At the r2SCAN level, Nb6C5/β-Ga2O3 (100) shows a γ_int of 0.53 J m⁻².
According to r2SCAN+rVV10, trigonal PtTiS4 (P3m1) has a mass density of 5.21 g/cm³, a decomposition energy (negative if stable) of 13 meV/atom and a cohesive energy of 4.84 eV per atom.
According to r2SCAN, orthorhombic MgVO(AsO4) (P212121) (remark: without LO-TO splitting) has a maximum zone-center phonon frequency (no LO-TO splitting) of 907 cm⁻¹.
According to HSE06 with spin–orbit coupling, free carriers (electrons) in rhombohedral Mg2ZrSnO6 (R3) has a maximum PF/τ at 300 K with a Seebeck coefficient of at least 100 μV/K in magnitude of 3.1 ×10¹⁰ W/(m K² s).